Computed values

Calculations on SrZrAs2 (No. 194) with r2SCAN+rVV10 yield an elastic constant (C11) of 124 GPa, an elastic constant (C12) of 45.8 GPa, an elastic constant (C13) of 50.5 GPa, an elastic constant (C33) of 126 GPa and an elastic constant (C44) of 56.5 GPa.
With HSE06, we obtain for Sr2ScWO6 (No. 148) an electronic permittivity of 5.16, a refractive index of 2.27, a birefringence of 0.030, a reflectance below the gap of 0.151 and an electronic polarisability of 17.9 Å³ per formula unit.